DFT results

* Li2MgSiS4 (Pmn21), ion: Li, by: vacancy, directions: 1: a learned potential (on structures that it relaxed and DFT didn't) diffusion barrier of lithium vacancies along the easiest route, computed with a machine-learning force field (MLFF) 0.55 eV